| Crystal | Symmetry | Theory | Conventional cell volume (36 atoms) [Å³] |
|---|---|---|---|
| Cr3Si5B | Cmcm, orthorhombic | r2SCAN | 394.6 |